1. tantalum(IV) telluride (#160): rVV10 cell volume V (hexagonal axes) 253.4 Å³, number of formula units Z 3
2. ZrTaNbN3 (Imm2): PBE cell volume V (12 atoms) 134.7 Å³, volume per atom 11.23 Å³
3. In2TeSe (#12): r2SCAN+D3(BJ) cell volume V 956.5 Å³, number of formula units Z 8
4. Zn8Sn3GeO16 (Cm): r2SCAN cell volume V (56 atoms) 637.3 Å³
5. Co2YBSi (#107): r2SCAN cell volume V (10 atoms) 128.7 Å³, volume per atom 12.87 Å³
6. Nb3TiB2Sn2 (#156): r2SCAN cell volume V 130.1 Å³, number of atoms in the cell 8
7. Mn-Ni-Pt-Pd compound MnNi8Pt2Pd (#38): PBEsol cell volume V 282.6 Å³, number of atoms in the cell 24, volume per atom 11.77 Å³
8. Y-Au-Al compound Y3Au5Al6 (#59): r2SCAN cell volume V (Z = 2) 532.3 Å³
9. BaLa2HfB4O12 (#2): r2SCAN cell volume V 524.4 Å³, number of formula units Z 2, volume per atom 13.11 Å³
10. Ga-Rh compound GaRh3 (#139): LDA cell volume V (8 atoms) 106.9 Å³
11. ScCN2Br (#51): r2SCAN cell volume V (10 atoms) 181.9 Å³
12. CrHoTeO6 (#163): r2SCAN+U cell volume V (18 atoms) 218.5 Å³
13. Al4P2AsSb (#25): PBEsol cell volume V 184.4 Å³, number of formula units Z 1
14. HoAu (Cmcm): r2SCAN cell volume V 185.0 Å³, number of atoms in the cell 8
15. La-Pt-Ni compound LaPt4Ni (#191): PBEsol cell volume V 208.3 Å³, number of atoms in the cell 12
16. Zr3Ge3N8 (#146): PBEsol cell volume V (hexagonal axes) 524.3 Å³, number of atoms in the cell 42